Calculated properties

When Na$_{4}$UO$_{5}$ in I4/m, No. 87 (temperature: 300) is calculated with Boltzmann equation in PET-OMat, on a structure that the potential relaxed and DFT didn't, the MLIP-BTE ⟨κ$_{lat}$⟩ at 300 K is 4.34 W m-1 K-1, the κ$_{ph}$ at 300 K along the most thermally conductive direction, from the BTE using a machine learning potential (MLP) is 5.54 W m-1 K-1, the lattice thermal conductivity along the least conductive direction at 300 K (BTE, machine-learned potential) is 3.75 W m-1 K-1, the κ$_{L}$ anisotropy (max/min) at 300 K from the phonon BTE with an ML potential is 1.48, the average lattice thermal conductivity without isotope scattering at 300 K from the Boltzmann transport equation with a machine-learned interatomic potential is 4.35 W m-1 K-1 and the mean relative phonon linewidth at 300 K (BTE, machine-learning potential) is 3.9 %.
We ran Boltzmann equation in PET-MAD, on a structure that the potential relaxed and DFT didn't on OsSbS in P2$_{1}$/c, No. 14 (temperature: 300) and found that its MLIP-BTE ⟨κ$_{lat}$⟩ at 300 K is 28.85 W m-1 K-1, its κ$_{ph}$ at 300 K along the most thermally conductive direction, from the BTE using a machine learning potential (MLP) is 30.18 W m-1 K-1, its lattice thermal conductivity along the least conductive direction at 300 K (BTE, machine-learned potential) is 27.77 W m-1 K-1, its κ$_{L}$ anisotropy (max/min) at 300 K from the phonon BTE with an ML potential is 1.09, its average lattice thermal conductivity without isotope scattering at 300 K from the Boltzmann transport equation with a machine-learned interatomic potential is 29.43 W m-1 K-1 and its mean relative phonon linewidth at 300 K (BTE, machine-learning potential) is 0.3 %.
We ran Boltzmann equation in PET-MAD, on a structure that the potential relaxed and DFT didn't on BaY$_{2}$S$_{4}$ in Pnma, No. 62 (temperature: 300) and found that its MLIP-BTE ⟨κ$_{lat}$⟩ at 300 K is 3.17 W m-1 K-1, its κ$_{ph}$ at 300 K along the most thermally conductive direction, from the BTE using a machine learning potential (MLP) is 4.91 W m-1 K-1, its lattice thermal conductivity along the least conductive direction at 300 K (BTE, machine-learned potential) is 2.28 W m-1 K-1, its κ$_{L}$ anisotropy (max/min) at 300 K from the phonon BTE with an ML potential is 2.15, its average lattice thermal conductivity without isotope scattering at 300 K from the Boltzmann transport equation with a machine-learned interatomic potential is 3.18 W m-1 K-1 and its mean relative phonon linewidth at 300 K (BTE, machine-learning potential) is 1.6 %.
When LiAlSi$_{4}$ in I4$_{1}$/a, No. 88 (temperature: 300) is calculated with Boltzmann equation in PET-MAD (on a structure that the potential relaxed and DFT didn't), the MLIP-BTE ⟨κ$_{lat}$⟩ at 300 K is 19.90 W m-1 K-1, the κ$_{ph}$ at 300 K along the most thermally conductive direction, from the BTE using a machine learning potential (MLP) is 20.50 W m-1 K-1, the lattice thermal conductivity along the least conductive direction at 300 K (BTE, machine-learned potential) is 18.7 W m-1 K-1, the κ$_{L}$ anisotropy (max/min) at 300 K from the phonon BTE with an ML potential is 1.10, the average lattice thermal conductivity without isotope scattering at 300 K from the Boltzmann transport equation with a machine-learned interatomic potential is 20.20 W m-1 K-1 and the mean relative phonon linewidth at 300 K (BTE, machine-learning potential) is 0.7 %.
When ScInO$_{3}$ in R3c, No. 161 (temperature: 300) is calculated with Boltzmann equation in PET-OMAD, on a structure that the potential relaxed and DFT didn't, the MLIP-BTE ⟨κ$_{lat}$⟩ at 300 K is 10.66 W m-1 K-1, the κ$_{ph}$ at 300 K along the most thermally conductive direction, from the BTE using a machine learning potential (MLP) is 10.93 W m-1 K-1, the lattice thermal conductivity along the least conductive direction at 300 K (BTE, machine-learned potential) is 10.53 W m-1 K-1, the κ$_{L}$ anisotropy (max/min) at 300 K from the phonon BTE with an ML potential is 1.04, the average lattice thermal conductivity without isotope scattering at 300 K from the Boltzmann transport equation with a machine-learned interatomic potential is 10.67 W m-1 K-1 and the mean relative phonon linewidth at 300 K (BTE, machine-learning potential) is 2.0 %.
We ran Boltzmann equation in PET-OMAD (on a structure that the potential relaxed and DFT didn't) on SrBeAsP in P2$_{1}$/m, No. 11 (temperature: 300) and found that its MLIP-BTE ⟨κ$_{lat}$⟩ at 300 K is 4.80 W m-1 K-1, its κ$_{ph}$ at 300 K along the most thermally conductive direction, from the BTE using a machine learning potential (MLP) is 6.70 W m-1 K-1, its lattice thermal conductivity along the least conductive direction at 300 K (BTE, machine-learned potential) is 2.10 W m-1 K-1, its κ$_{L}$ anisotropy (max/min) at 300 K from the phonon BTE with an ML potential is 3.22, its average lattice thermal conductivity without isotope scattering at 300 K from the Boltzmann transport equation with a machine-learned interatomic potential is 4.80 W m-1 K-1 and its mean relative phonon linewidth at 300 K (BTE, machine-learning potential) is 1.5 %.
We ran Boltzmann equation in PET-MAD, on a structure that the potential relaxed and DFT didn't on LiReN$_{2}$ in P6$_{3}$/mmc, No. 194 (temperature: 300) and found that its MLIP-BTE ⟨κ$_{lat}$⟩ at 300 K is 29.99 W m-1 K-1, its κ$_{ph}$ at 300 K along the most thermally conductive direction, from the BTE using a machine learning potential (MLP) is 42.21 W m-1 K-1, its lattice thermal conductivity along the least conductive direction at 300 K (BTE, machine-learned potential) is 5.54 W m-1 K-1, its κ$_{L}$ anisotropy (max/min) at 300 K from the phonon BTE with an ML potential is 7.62, its average lattice thermal conductivity without isotope scattering at 300 K from the Boltzmann transport equation with a machine-learned interatomic potential is 30.55 W m-1 K-1 and its mean relative phonon linewidth at 300 K (BTE, machine-learning potential) is 1.9 %.
When NaZnP in P4/nmm, No. 129 (temperature: 300) is calculated with Boltzmann equation in PET-MAD (on a structure that the potential relaxed and DFT didn't), the MLIP-BTE ⟨κ$_{lat}$⟩ at 300 K is 3.30 W m-1 K-1, the κ$_{ph}$ at 300 K along the most thermally conductive direction, from the BTE using a machine learning potential (MLP) is 3.80 W m-1 K-1, the lattice thermal conductivity along the least conductive direction at 300 K (BTE, machine-learned potential) is 2.20 W m-1 K-1, the κ$_{L}$ anisotropy (max/min) at 300 K from the phonon BTE with an ML potential is 1.72, the average lattice thermal conductivity without isotope scattering at 300 K from the Boltzmann transport equation with a machine-learned interatomic potential is 3.30 W m-1 K-1 and the mean relative phonon linewidth at 300 K (BTE, machine-learning potential) is 3.0 %.